Task: estimate the DFT (r2SCAN) result for CoLaSi in P4/nmm, No. 129 (remark: doubtful: the cells may be in different spin or electronic states, so their differences needn't come from the stated change).
Answer: unit cell volume 121.2 Å³ and number of formula units Z 2

Task: estimate the DFT (PBE) result for WZr$_{4}$C$_{5}$ in R$\bar{3}$m, No. 166.
Answer: unit cell volume (hexagonal axes) 372.7 Å³ and number of formula units Z 3

Task: estimate the DFT (PBEsol) result for Al$_{2}$AsBi in C222, No. 21.
Answer: unit cell volume 646.9 Å³ and number of formula units Z 6

Task: estimate the DFT (LDA) result for ZnCd$_{3}$O$_{4}$ in Cm, No. 8.
Answer: cell volume 232.4 Å³ and number of formula units Z 2

Q: What does DFT (r2SCAN) give for PdNiCe$_{2}$Ge$_{4}$ in Amm2, No. 38?
A: The volume of the unit cell (Z = 2) is 313.6 Å³.

Q: What does DFT (PBEsol) give for FeKO$_{3}$ in R$\bar{3}$, No. 148?
A: The unit cell volume (hexagonal axes) is 388.7 Å³, the number of formula units Z is 6 and the volume per atom is 12.96 Å³.

Q: What does TM give for AuIr$_{3}$ in Cmmm, No. 65?
A: The volume of the unit cell is 118.0 Å³ and the number of atoms in the cell is 8.

Task: estimate the vdW-DF-cx result for GaZnTiAl in Pmmm, No. 47.
Answer: unit cell volume (Z = 1) 59.54 Å³

Task: estimate the TM result for zinc-blende Sn$_{0.5}$Ge$_{0.5}$.
Answer: cell volume (8 atoms) 225.3 Å³ and volume per atom 28.16 Å³

Task: estimate the r2SCAN+U result for Nb$_{18}$Ti$_{5}$CuO$_{36}$ in P1, No. 1.
Answer: volume of the unit cell 787.8 Å³, number of formula units Z 1 and volume per atom 13.13 Å³

Task: estimate the DFT (PBEsol) result for SnGa$_{2}$Co$_{2}$ in P$\bar{3}$m1, No. 164.
Answer: unit cell volume (5 atoms) 73.26 Å³

Task: estimate the DFT (PBEsol) result for Ni$_{2}$PtCo in Pmm2, No. 25.
Answer: conventional cell volume (4 atoms) 47.30 Å³